DFT results

Q: What does r²SCAN with HSE06's shift give for amorphous 55Al2O3·32.6GeO2·12.4SiO2 (remark: a learned potential made the glass)?
A: The theoretical Tauc-plot optical bandgap is 4.899 eV and the refractive index at 633 nm is 1.691.

Q: What does r²SCAN with HSE06's shift give for amorphous Si74Al19Sr7 oxynitride with 43% N (remark: a learned potential made the glass)?
A: The theoretical Tauc-plot optical bandgap is 5.010 eV and the refractive index at 633 nm is 1.766.

Task: estimate the r²SCAN with HSE06's shift result for amorphous Pb28Bi24Ti13Te35 oxide (remark: a learned potential made the glass).
Answer: theoretical Tauc-plot optical bandgap 3.480 eV and refractive index at 633 nm 2.276

Q: What does r²SCAN with HSE06's shift give for amorphous 28.8Al2O3·41.1TiO2·21.9ZrO2·8.2La2O3 (remark: a learned potential made the glass)?
A: The theoretical Tauc-plot optical bandgap is 4.315 eV and the refractive index at 633 nm is 2.046.

Task: estimate the r²SCAN with HSE06's shift result for amorphous Ge16Sb7Te7Se70 (remark: a learned potential made the glass; this method failed a lab check: Tauc gap, between like materials).
Answer: theoretical Tauc-plot optical bandgap 1.493 eV

Q: What does r²SCAN with HSE06's shift give for amorphous Ge29Sb12Se37S22 (remark: a learned potential made the glass; this method failed a lab check: Tauc gap, between like materials)?
A: The theoretical Tauc-plot optical bandgap is 1.376 eV.

Task: estimate the r²SCAN with HSE06's shift result for amorphous 43Ta2O5·38.5HfO2·13.3ZnO·5.2Nb2O5 (remark: a learned potential made the glass).
Answer: theoretical Tauc-plot optical bandgap 4.576 eV and refractive index at 633 nm 2.107

Task: estimate the r²SCAN with HSE06's shift result for amorphous 49.1Ta2O5·26.3Nb2O5·24.6GeO2 (remark: a learned potential made the glass).
Answer: theoretical Tauc-plot optical bandgap 4.39 eV and refractive index at 633 nm 2.082

Task: estimate the r²SCAN with HSE06's shift result for amorphous Si0.91Sr0.09O1.342N0.379 (remark: a learned potential made the glass).
Answer: theoretical Tauc-plot optical bandgap 6.084 eV and refractive index at 633 nm 1.634

Q: What does r²SCAN with HSE06's shift give for amorphous 53Nb2O5·47Ta2O5 (remark: a learned potential made the glass)?
A: The theoretical Tauc-plot optical bandgap is 4.167 eV and the refractive index at 633 nm is 2.121.

Task: estimate the r²SCAN with HSE06's shift result for amorphous Ge17Te26S57 (remark: a learned potential made the glass; this method failed a lab check: Tauc gap, between like materials).
Answer: theoretical Tauc-plot optical bandgap 1.31 eV

Task: estimate the r²SCAN with HSE06's shift result for amorphous Ge15Sb22Se63 (remark: a learned potential made the glass; this method failed a lab check: Tauc gap, between like materials).
Answer: theoretical Tauc-plot optical bandgap 1.70 eV